{"compound": "Rb2PbCr2O8", "space_group": "R-3m, rhombohedral", "system": "hole carriers", "method": "HSE06 + spin-orbit coupling", "remark": "The holes are so heavy that they may hop rather than move in bands, which the calculation assumes", "largest ratio of power factor to scattering time at 300 K [×10¹⁰ W/(m K² s)]": 14, "largest ratio of power factor to scattering time at 600 K [×10¹⁰ W/(m K² s)]": 16, "largest ratio of power factor to scattering time at 900 K [×10¹⁰ W/(m K² s)]": 17}
{"compound": "Cs8Au5H", "space_group": "I-4, tetragonal", "method": "HSE06", "computed Eg [eV]": 0.00}
{"compound": "K2SrNp2O7", "space_group": "I4/mmm, tetragonal", "method": "r2SCAN", "nearest-neighbour Np–O distance [angstrom]": 1.96, "nearest-neighbour K–O distance [angstrom]": 2.65, "nearest-neighbour Sr–O distance [angstrom]": 2.85}
{"compound": "Ba6Pt2NBr3", "space_group": "C2/m", "method": "r2SCAN+rVV10", "ΔHf [eV per atom]": -1.43}
{"compound": "Pt3Zn", "space_group": "I4/mmm", "method": "HSE06", "lowest zone-center optical phonon frequency (negative if imaginary) [cm-1]": 74.42}
{"compound": "Ca2FeRuB2", "space_group": "P-4m2", "method": "r2SCAN+rVV10", "saturation magnetisation μ_0M_s [T]": 0.21, "spin polarization at the Fermi level [%]": -51}
{"compound": "LiY2Os", "space_group": "Fm-3m", "method": "r2SCAN", "Y 4d partial density of states at the Fermi level per eV per Y atom": 0.75, "Os 5d partial density of states at the Fermi level per eV per Os atom": 0.39}
{"compound": "MgCd2S3", "space_group": "Cmc2_1, orthorhombic", "method": "r2SCAN", "mean Bader basin volume V_Bader of Mg [Å^3]": 6.4, "mean Bader basin volume V_Bader of Cd [Å^3]": 20.5, "mean Bader basin volume V_Bader of S [Å^3]": 33.1}